| Formula | Space group | measured | Theory | Melting point predicted by a universal machine-learning interatomic potential [K] | Heat of fusion by a universal potential [kJ/mol] | Volume change on fusion calculated with a universal interatomic potential [%] |
|---|---|---|---|---|---|---|
| ThNi$_{9}$Si$_{4}$ | I4/mcm, #140 | - | PET-OMat, by thermodynamic integration | 1325 | 213 | 3.4 |
| Cu3Be2Zn | P4/mmm | - | PET-MAD, by thermodynamic integration | 894 | 62.4 | 3.4 |
| Sc$_{5}$Sn$_{3}$ | P6$_{3}$/mcm, #193 | melting point = 1800 °C (DTA) | PET-MAD, by thermodynamic integration | 2210 | 266.4 | 6.1 |
| orthorhombic B₄LuV | Cmmm | - | PET-OMat, by thermodynamic integration | 2516 | 305.4 | 14.9 |
| TiAl2 | I41/amd | - | PET-MAD, by thermodynamic integration | 1834 | 88.2 | 7.8 |
| Zr$_{5}$Pb$_{3}$B | P6$_{3}$/mcm, #193 | - | PET-OMAD, by thermodynamic integration | 2093 | 346.5 | 9.5 |